Computed values

SrAgGa₂Sn (space group Imm2) was studied in DFT (LDA), where its unit cell volume equals 220.6 Å³ and its number of formula units Z equals 2.
Within MACE-MPA-0 (machine-learned potential), pyrite FeS2 (space group Pa-3) is found to have a unit cell volume (12 atoms) of 159.0 Å³.
PtNiTe₂ (space group P3̄m1) was studied in DFT (PBE), where its unit cell volume equals 81.75 Å³ and its number of atoms in the cell equals 4.
Within DFT (r2SCAN), Ti₈Ru₃Ag (space group P4/mmm) is found to have a unit cell volume (Z = 1) of 188.3 Å³ and a volume per atom of 15.69 Å³.
Ta₂SiTe₂Se₂ (space group P2₁/c) was studied in r²SCAN+rVV10, where its unit cell volume (Z = 2) equals 342.3 Å³.
Within r²SCAN+rVV10, InGeCl₃ (space group R3m) is found to have a unit cell volume (hexagonal axes, 15 atoms) of 456.0 Å³.
Mo₃GaC₂ (space group P6₃/mmc) was studied in PET-OMAD-S (machine-learned potential), where its unit cell volume equals 144.6 Å³ and its number of formula units Z equals 2.
Within PET-OMat-S (machine-learned potential), Nb₃InC (space group Cmcm) is found to have a unit cell volume (20 atoms) of 330.4 Å³ and a volume per atom of 16.52 Å³.
cuprite (cuprous oxide) was studied in PET-OMAD-S+D3(BJ) (machine-learned potential), where its unit cell volume equals 73.35 Å³ and its number of formula units Z equals 2.
LaSi₂NbO₈ (space group I4̄m2) was studied in r²SCAN+rVV10, where its unit cell volume equals 282.7 Å³ and its number of formula units Z equals 2.
Within hybrid DFT (HSE06), Ti6NiPt (space group Pm-3) is found to have a unit cell volume (Z = 1) of 122.1 Å³ and a volume per atom of 15.27 Å³.
InGa₂Al₂P₅ (space group I4̄m2) was studied in DFT (r2SCAN), where its unit cell volume (20 atoms) equals 428.2 Å³ and its volume per atom equals 21.41 Å³.
Within DFT (PBE), L12 PtFe₃ is found to have a unit cell volume of 52.08 Å³, a number of formula units Z of 1 and a volume per atom of 13.02 Å³.
Within DFT (r2SCAN), Zr₃RhIrIn₃ (space group P6̄) is found to have a unit cell volume (8 atoms) of 160.9 Å³.
Pb₆Ge₃Si₅ (space group R3m) was studied in PET-OMAD-S (machine-learned potential), where its unit cell volume (hexagonal axes) equals 1201 Å³ and its number of formula units Z equals 3.
TiCuAs (space group P63/mmc) was studied in DFT (PBEsol), where its unit cell volume equals 87.38 Å³ and its number of formula units Z equals 2.
Within DFT (PBEsol), In₂GaAlS₆ (space group P6̄m2) is found to have a unit cell volume of 206.2 Å³, a number of formula units Z of 1 and a volume per atom of 20.62 Å³.
Hf₃AsN₃ (space group R3m) was studied in DFT (r2SCAN), where its unit cell volume (hexagonal axes) equals 295.1 Å³ and its number of atoms in the cell equals 21.
half-Heusler TiPdGe was studied in PET-OMat-S (machine-learned potential), where its unit cell volume (Z = 4) equals 211.6 Å³.
ZrNb₂C₂ (space group R3̄m) was studied in DFT (r2SCAN), where its unit cell volume (hexagonal axes, Z = 3) equals 205.7 Å³.
Within DFT (PBEsol), BaMg₂Se₂S (space group Imm2) is found to have a unit cell volume of 295.6 Å³ and a number of formula units Z of 2.
Li₂NbSe₂Br (space group R3̄m) was studied in HSE06+D3, where its unit cell volume (hexagonal axes) equals 613.1 Å³, its number of formula units Z equals 6 and its volume per atom equals 17.03 Å³.
Within DFT (PBEsol), BaLa (space group Cmmm) is found to have a unit cell volume (4 atoms) of 170.6 Å³.
Within DFT (PBEsol), YIn₃N₄ (space group Pm3̄m) is found to have a unit cell volume (Z = 1) of 104.7 Å³.